First-principles data

With r2SCAN with the gap of HSE06, with independent particles, we obtain for Sc2V3O8 in C2/m a 365 nm k value of the film of 0.26 and an optical constant n of the film at a wavelength of 365 nm of 1.92.
Calculations on Pd2B in Pnnm with r²SCAN (remark: without LO-TO splitting) yield a highest optical phonon frequency at Γ of 572 cm^-1.